Formula & Space group & Method & Remark & Magnetic moment per formula unit [μB] \\
\hline
CoPtNi2 & Pmmm & WC & another spin order may be lower & 3.43 \\
LaV4Ag3O12 & C2/m & r²SCAN & - & 0.06 \\
FePtCoNi & Pmmm & r²SCAN & - & 6.00 \\
α-PbO2-type GeO2 & Pbcn & r²SCANh & - & 0.00 \\
LaZnGa3 & I-4m2 & r²SCAN & - & 0.00 \\
CsPrS2 & P63/mmc & HSEsol & 4f moments left out & 0.00 \\
Pd4Pt5Bi & I4/mmm & r²SCAN+rVV10 & - & 0.00 \\
BaPtH6 & R-3 & r²SCAN+rVV10 & - & 0.00 \\
CuAgBiO4 & P-1 & HSE06 & another spin order may be lower & 1.00 \\
Gd2PdCd & Fm-3m & GGA-PBE & - & 0.00 \\
ReTeSe & F-43m & r²SCAN+rVV10 & - & 0.00 \\
UB2O6 & C2/c & r²SCAN & - & 0.00 \\
MgZnFe4O8 & R3m & r²SCAN & - & 10.00 \\
Y2Co2Al & Immm & r²SCAN & - & 2.29 \\
W2CoNi & P4/mmm & revPBE & not the ground state & 0.75 \\
Co4AlIn2Ge & Pmmm & GAM & another spin order may be lower & 2.44 \\
Na2Ni(SeO4)2·2H2O & P-1 & r²SCAN+U & - & 0.00 \\
Cs2MnBr5 & P4/mmm & r²SCAN+U+rVV10 & - & 0.00 \\
Cu2ZnSiSe3S & Cm & r²SCAN & - & 0.00 \\
MnNiSb6 & C2/m & GGA-PBE & - & 0.00 \\
Mn3Si & I4mm & r²SCAN & - & 0.00 \\
SiPS & Pbam & r²SCAN & - & 0.00 \\
PdCuBe2 & P4/mmm & r²SCAN & - & 0.00 \\
BiAl3O6 & C2/c & r²SCAN+rVV10 & - & 0.00 \\
PaPt3 & Pm-3m & r²SCAN & - & 1.0 \\
BeCO3 & P21/c & r²SCAN+rVV10 & - & 0.00 \\
Mo2S3 & P21/m & revPBE+D3 & - & 0.00 \\
Mn2PtGe & P4/mmm & SCAN & other calculations of this phase find no net moment & 7.98 \\
Sc7Al24SbN32 & Cmm2 & r²SCANh & the magnetic order is undecided & 2.00 \\
Cu3PS4 & I-42m & r²SCAN+rVV10 & - & 0.00 \\
Pr2O2Se & Amm2 & GGA-PBE & 4f moments left out & 0.00 \\
Zr2ZnAs & P21/m & r²SCAN & - & 0.00 \\